Computed values

## Ba1 Pd2 Sb1 Sn1 (No. 129)
DFT (r2SCAN) results
dNN(Pd–Sn): 2.70 Å
dNN(Pd–Sb): 2.75 Å
dNN(Ba–Sb): 3.56 Å

## Cl5 Cs6 I1 (No. 12)
r²SCAN+rVV10 results
dNN(Cs–Cl): 3.36 Å
dNN(Cs–I): 3.71 Å

## I4 Na1 Ti1 (No. 10)
r²SCAN+U+rVV10 results
dNN(Ti–I): 2.79 Å
dNN(Na–I): 3.10 Å

## O11 Te3 Th2 (No. 14)
DFT (r2SCAN) results
dNN(Te–O): 1.87 Å
dNN(Th–O): 2.21 Å

## Fr2 Ni3 S4 (No. 69)
r²SCAN+rVV10 results
dNN(Ni–S): 2.20 Å
dNN(Fr–S): 3.50 Å

## Ag1 Cl6 Co1 Li1 (No. 15)
r²SCAN+U results
dNN(Co–Cl): 2.27 Å
dNN(Li–Cl): 2.44 Å
dNN(Ag–Cl): 2.45 Å

## Br6 In1 K2 Na1 (No. 14)
r²SCAN+rVV10 results
dNN(In–Br): 2.68 Å
dNN(Na–Br): 2.88 Å
dNN(K–Br): 3.25 Å

## O4 S1 Sn1 (No. 14)
DFT (r2SCAN) results
dNN(S–O): 1.46 Å
dNN(Sn–O): 2.18 Å